Calculated properties

[r²SCAN] orthorhombic AlCoNiSc2 in Imm2: superconducting critical temperature T_c at μ* = 0.10 = 0.97 K, superconducting critical temperature T_c at μ* = 0.16 = 0.14 K